First-principles data

When the Si_Ga–In_Ga pair in GaN (gallium mononitride) is calculated with r2SCAN meta-GGA, the lowest energy found at a separation of 4.5 Å relative to the nearest-neighbor pair (charge state +1) is 0.10 eV.

When the Na_Mg–Ga_Mg pair in MgO (magnesium monoxide) is calculated with r2SCAN meta-GGA, the lowest energy found at a separation of 4.21 Å relative to the nearest-neighbor pair (charge state 0) is -0.07 eV.

When the V_La–Sr_La pair in rhombohedral lanthanum aluminium oxide (space group R-3c, rhombohedral) is calculated with r2SCAN meta-GGA, the lowest energy found at a separation of 5.36 Å relative to the nearest-neighbor pair (charge state -4) is -0.06 eV and the lowest energy found at a separation of 5.37 Å relative to the nearest-neighbor pair (charge state -4) is -0.07 eV.

We ran r2SCAN meta-GGA on the S_N–S_N pair in AlN (aluminium nitride) and found that its lowest energy found at a separation of 4.37 Å relative to the nearest-neighbor pair (charge state +2) is -0.27 eV.